DFT results

Hartree-Fock run on C12H24MnN6O2S4 [P21/c, #14], at a pressure of 2 GPa finished: net magnetic moment = 0.1 μB per atom
r2SCAN run on IrAgF5 [C2/c, #15] finished: net magnetic moment = 0.0 μB per atom
r²SCAN0 run on perovskite KNiF3 [Pm-3m] (remark: in its own antiferromagnetic order) finished: net magnetic moment = 0.0 μB per atom
r²SCAN+rVV10 run on Ru3Se5F2 [P21] (remark: the magnetic order is undecided) finished: net magnetic moment = 0.0 μB per atom
r2SCAN run on AlSiS [Cmcm, #63] finished: net magnetic moment = 0.0 μB per atom
r2SCAN run on Ga2WTi3 [P4/mmm, #123] finished: net magnetic moment = 0.1 μB per atom
r2SCAN run on AlGa3Sc3 [Cmcm, #63] finished: net magnetic moment = 0.0 μB per atom
r2SCAN run on V6Ge5 [Ibam, #72] finished: net magnetic moment = 0.1 μB per atom
DSH run on MnCd2I6 [P-31m, #162] finished: net magnetic moment = 0.6 μB per atom
r2SCAN run on discandium carbide (Sc2C) [P-31m, #162] finished: net magnetic moment = 0.0 μB per atom
r2SCAN run on IrMg2O4 [Cmmm, #65] finished: net magnetic moment = 0.0 μB per atom
r2SCAN run on Mn3SO8 [P2, #3] (remark: not the ground state) finished: net magnetic moment = 0.9 μB per atom
r²SCAN+rVV10 run on AgMgGaTe3 [C2221] finished: net magnetic moment = 0.0 μB per atom
r²SCAN+U+rVV10 run on CrCaO3 [Pnma, #62] finished: net magnetic moment = 0.0 μB per atom
r²SCAN+U run on Sn4Co2BaO11 [C2/c, #15] finished: net magnetic moment = 0.0 μB per atom
PBEsol run on GaV3O6 [R3, #146] finished: net magnetic moment = 0.6 μB per atom
r²SCAN+U run on VPO5H [P-1, #2] finished: net magnetic moment = 0.1 μB per atom
r2SCAN run on Th4GeSe3 [I4/mmm, #139] finished: net magnetic moment = 0.0 μB per atom
r2SCAN run on Al2Zn2Gd [Fmmm, #69] finished: net magnetic moment = 1.4 μB per atom
r2SCAN run on Ni2PdTe4 [Fd-3m] finished: net magnetic moment = 0.1 μB per atom
r2SCAN run on AgTaS3 [Cmcm] finished: net magnetic moment = 0.0 μB per atom
r2SCAN run on Pd8Fe2Zr [C2/m, #12] finished: net magnetic moment = 0.7 μB per atom
r2SCAN run on ZrMn2Ga4 [I4/mmm] finished: net magnetic moment = 0.0 μB per atom
r2SCAN run on RuCa6O8 [Fm-3m, #225] finished: net magnetic moment = 0.0 μB per atom